DFT results

Q: What does PBEsol give for orthorhombic Hf4TiW in Amm2?
A: The V/N is 19.7 Å^3/atom.

Task: estimate the LDA result for Sn3InO in Pm-3m (+1% biaxial strain in the (001) plane).
Answer: V/N 22.2 Å^3/atom